Computed values

formula	space group	case	functional	remark	mean electron mass [m_e]
Ba3Cr2SbO9	No. 40	-	r2SCAN+U	-	7.30
BaAu2SiSeS3	No. 1	-	r2SCAN+rVV10	-	0.32
Zn7S3Se4	Imm2	-	DFT-PBEsol	-	0.12
Cs2KZrOH5	No. 107	-	DFT-PBEsol	-	0.80
SnC2N2Se2	P-1	at 1 GPa	r2SCAN+rVV10	-	1.23
Ga3Am(BO3)4	No. 5	-	DFT (r2SCAN)	-	26.00
InSnO3	P-31m	-	vdW-DF3-opt1	-	0.20
Mg2HfZrN4	No. 10	(001) biaxial strain, ε = -2%	DFT (r2SCAN)	-	0.35
C10H16CuIN4S2	No. 15	-	r2SCAN+rVV10	-	3.20
C12H12N2Te2	No. 2	pressure: 6 GPa	rVV10	doubtful: the cell isn't fully relaxed	0.58
Ag2HgZrTe4	I-42m	-	DFT (r2SCAN)	-	0.34
Hf5SnN8	No. 216	-	DFT (r2SCAN)	-	0.40